RbSmO2 (0001) on top of BaPdS2 (110) by r²SCAN+rVV10 with HSE06 band edges (remark: 4f levels left out) -> valence band offset of RbSmO2 with respect to BaPdS2 0.23 eV, conduction band offset of RbSmO2 with respect to BaPdS2 3.92 eV
Ti3Cu4Ga2 (C2/m) by r2SCAN meta-GGA -> number of 3d electrons per titanium atom in filled states 2.9, occupied Ti 3d band centre relative to EF -1.79 eV, number of 3d electrons per copper atom in filled states 9.7, occupied Cu 3d band centre relative to EF -3.52 eV, number of 4s electrons per gallium atom in filled states 1.3, occupied Ga 4s band centre relative to EF -7.06 eV
AlB4P3As2 (R3m) by GFN1-xTB (tight binding) -> cell volume per atom 14.1 A^3/atom
PbBiVO5 (P-1) by DD-RSH-CAM -> calculated max. energy gap near EF 5.075 eV, calculated HOMO-LUMO energy gap ΔEHL 5.075 eV
Sr3PtAg (Cmmm) by r2SCAN meta-GGA -> orbital-resolved DOS at EF for Sr 4d (eV⁻¹ per Sr atom) 0.26, orbital-resolved DOS at EF for Pt 5d (eV⁻¹ per Pt atom) 0.033, orbital-resolved DOS at EF for Ag 4d (eV⁻¹ per Ag atom) 0.010
LuCu2O4 (C2/c) by r²SCAN and PBEsol+U -> high-frequency dielectric constant ε∞ 9.31, phonon contribution to the static permittivity 6.31, refractive index (RI) 3.05, birefringence magnitude 0.918, sub-bandgap reflectance 0.256, high-frequency polarizability α∞ 12.9 Å³ per formula unit
BaCuGe (P213) by r2SCAN meta-GGA (remark: metallic, and in good metals electrons carry most of the heat) -> Pugh ratio (K/G) 2.30, vl 3.68 km s⁻¹, sound velocity vT (shear mode) 1.93 km s⁻¹, average speed of sound 2.16 km s⁻¹, θD 219 K, minimum phonon thermal conductivity 0.49 W m⁻¹ K⁻¹
Y2ZnS (Cmcm) by r2SCAN meta-GGA -> formation enthalpy -1.34 eV atom⁻¹
Li2Tl2NpS4 (C2/m) by r2SCAN meta-GGA -> energy above the convex hull 24 meV/atom, cohesive energy per atom 3.91 eV atom⁻¹, density ρ 6.21 g/cm3, SOC-corrected formation energy -1.256 eV atom⁻¹
Sc4MgSnC2 (P-6m2) by r2SCAN meta-GGA -> mean net atomic charge of Sc from Bader analysis 1.57 e, mean net atomic charge of Mg from Bader analysis -0.69 e, mean net atomic charge of Sn from Bader analysis -1.05 e, mean net atomic charge of C from Bader analysis -2.27 e
CuC2N3 (Cmcm), holes by r²SCAN + SOC -> Seebeck coefficient (1e+18 cm⁻³ doping, 300 K) 728 uV/K, Seebeck coefficient (1e+19 cm⁻³ doping, 300 K) 530 uV/K, Seebeck coefficient (1e+20 cm⁻³ doping, 300 K) 335 uV/K, Seebeck coefficient (1e+21 cm⁻³ doping, 300 K) 166 uV/K
KSbSeS (P-1) by r²SCAN+rVV10 -> energy above the convex hull 3 meV/atom, cohesive energy per atom 3.21 eV atom⁻¹, density ρ 3.71 g/cm3, SOC-corrected formation energy -0.833 eV atom⁻¹
Sr3LaMn2W2O12 (P21) by r²SCAN+U -> Vzz(La) -9.05 ×10²¹ V/m², EFG asymmetry parameter η at the La site 0.71, modulus of the lanthanum nuclear quadrupole coupling e²Qq/h 45.1 MHz, frequency of the uppermost La NQR line 9.14 MHz
Li2PbRh2O6 (C2/m) by r2SCAN meta-GGA -> n-type DOS effective mass 0.85 m0, conduction band effective density of states Nc at room temperature 2e+19 per cm³, energy of the next conduction band above the lowest one 0.97 eV, hole effective mass 2.7 m0, density-of-states mass md* for holes 3.5 m0, effective DOS Nv (T = 300 K) 1.6e+20 per cm³
LaTeO (Cmce) by r2SCAN meta-GGA -> density ρ 6.587 g/cm3, mean nearest-neighbor separation 2.554 Å, unit-cell edge length a 14.12 Å, unit-cell parameter b 6.357 Å, unit cell dimension c 6.349 Å, average distance from Te to the nearest atom 2.793 Å
NiSi2 on SiGe(001) by r²SCAN with HSE06 band edges -> φBn 0.791 eV, φBp 0.244 eV